First-principles data

Within r2SCAN, ordered Pd2Sb0.5P0.5 (Cmc2_1, orthorhombic) is found to have a mean atomic volume of 16.3 A^3/atom.